Within DFT (r2SCAN), Fe2 Ge1 S4 (Pnma) is found to have a spacing between the uppermost valence band and the next one of like spin of 0.00 eV.
Pd4 Sc4 Y3 (Immm) was studied in DFT (r2SCAN), where its volume per atom equals 22.3 Å³ per atom.
Within DFT (PBEsol), Pt2Cu3 (I4/mmm) is found to have a volume per atom of 12.9 Å³ per atom.
C16H16N2OS (P-1) was studied in r²SCAN+rVV10, where its C 2p orbital occupancy per atom equals 2.8, its band center ε_2p − E_VBM of occupied C states equals -4.76 eV, its H 1s orbital occupancy per atom equals 0.6, its band center ε_1s − E_VBM of occupied H states equals -5.52 eV, its O 2p orbital occupancy per atom equals 4.6 and its band center ε_2p − E_VBM of occupied O states equals -3.75 eV.
K1 Mn1 Sb1 (P4/nmm) (at 300 kelvin) was studied in r²SCAN+rVV10, where its κ_L along a equals 4.5 W m-1 K-1, its lattice thermal conductivity along the b axis equals 4.5 W m-1 K-1 and its lattice thermal conductivity along [001] equals 1.6 W m-1 K-1.
Within DFT (r2SCAN), Cr1 Pt12 V3 (P4/mmm) is found to have a plasma energy of 3.79 eV, an rms Fermi velocity ⟨v_F²⟩^(1/2) of 2.90 ×10⁵ m/s, a resistivity–mean free path product (ρλ) of 11.5 ×10⁻¹⁶ Ω m², a lowest Drude plasma frequency of 3.27 eV, a maximum plasma frequency of 4.02 eV and a product of bulk resistivity and mean free path (ρ_0λ) along the optimal axis of 10.4 ×10⁻¹⁶ Ω m².
A S-on-O substitution (site 4 of 7) in Ge2 Na2 O7 Zr1 (P-1) (1 out of 14) was studied in HSE12, where its calculated largest eigenvalue gap in the neighborhood of the Fermi level equals 5.425 eV and its calculated highest occupied to lowest unoccupied eigenvalue gap equals 5.425 eV.
Within hybrid DFT (HSE06), As2 O7 Rb4 (C2) is found to have a calculated E_g (direct) of 5.47 eV and a bandgap calculated with spin–orbit coupling (SOC) of 5.45 eV.
Within r²SCAN + spin-orbit coupling, positive charge carriers (holes) in Au1 Co1 S2 (R-3m) (remark: The undoped crystal's own electrons and holes change the coefficient by 10 μV/K or more up to 10¹⁹ per cm³ at 600 K and up to 10²⁰ at 900 K, and the second set's often at heavier doping and lower temperature too. Those values, of which some even have their sign reversed, hang on the gap, and on giving electrons and holes the same relaxation time. r2SCAN usually makes a gap too narrow. HSE06 gives these bands a gap of 1.19 eV) is found to have a Seebeck coefficient at 600 K and a carrier concentration of 1e+18 cm⁻³ of -40 μV K⁻¹, a Seebeck coefficient at 600 K and a carrier concentration of 1e+19 cm⁻³ of 379 μV K⁻¹, a Seebeck coefficient at 600 K and a carrier concentration of 1e+20 cm⁻³ of 239 μV K⁻¹ and a Seebeck coefficient at 600 K and a carrier concentration of 1e+21 cm⁻³ of 101 μV K⁻¹.
ZnInGaSeS3 (P1) was studied in DFT (r2SCAN) (remark: signs depend on the cell's orientation), where its piezoelectric strain coefficient d31 equals 1.7 pC/N, its piezoelectric strain coefficient d32 equals -2.0 pC/N, its piezoelectric strain coefficient d33 equals 0.1 pC/N, its piezoelectric strain coefficient d34 equals 0.4 pC/N, its piezoelectric strain coefficient d35 equals 1.0 pC/N and its piezoelectric strain coefficient d36 equals -7.1 pC/N.
Ag2 Au3 In1 (P-6m2) was studied in DFT (PBEsol), where its min. optical phonon freq. at Γ (imag. as negative) equals 32.12 1/cm.
Experiment gives SnS2 (P-3m1) a bulk modulus of 29 GPa (berndtite, single crystal, isothermal, linear P-V fit to 5 GPa, static compression). 2H-SnS2 was studied in r²SCAN+D4, where its bulk modulus equals 34 GPa.